Task: estimate the OFR2 result for Na2RaSiS4 (I-42m).
Answer: unit cell volume 393.2 Å³, number of formula units Z 2 and volume per atom 24.58 Å³

Q: What does r2SCAN+rVV10 give for antiperovskite La3PbC?
A: The conventional cell volume is 141.8 Å³ and the number of atoms in the cell is 5.

Task: estimate the PBEsol+D3(BJ) result for In2Ga2TeSeS2 (Cm).
Answer: unit cell volume 410.2 Å³, number of formula units Z 2 and volume per atom 25.64 Å³

Task: estimate the GGA-PBE result for CaTaN2 (R-3m).
Answer: cell volume V (hexagonal axes, Z = 3) 146.0 Å³ and volume per atom 12.17 Å³

Q: What does HSE give for potassium dititanate (No. 12)?
A: The cell volume V (18 atoms) is 281.9 Å³.

Q: What does SCAN give for CoNiB (No. 69) (remark: doubtful)?
A: The unit-cell volume (24 atoms) is 204.9 Å³.

Task: estimate the r²SCAN result for Sc2CuAl (No. 123).
Answer: unit cell volume (Z = 1) 72.85 Å³

Task: estimate the HSE result for Tl2Hf3O7 (No. 11).
Answer: conventional cell volume 418.1 Å³ and number of formula units Z 2

Q: What does r²SCAN give for Sr2MgAlN3 (No. 14)?
A: The unit cell volume (28 atoms) is 415.2 Å³.

Task: estimate the HSE result for ScTiCu2 (No. 51) (remark: doubtful).
Answer: cell volume V (8 atoms) 127.2 Å³ and volume per atom 15.90 Å³

Task: estimate the GGA-PBE result for Pb2HfTiO6 (R3m).
Answer: conventional cell volume (hexagonal axes, 30 atoms) 409.0 Å³

Q: What does MACE-MPA-0 (machine-learned potential) give for FeAgPd5Cu2 (No. 42)?
A: The cell volume V (36 atoms) is 527.2 Å³.